DFT results

Formula & Space group & Functional & Total spin magnetisation (μ₀M_spin) [T] \\
\hline
FeNi2Pt8 & C2/m & r2SCAN + spin-orbit coupling & 0.59 \\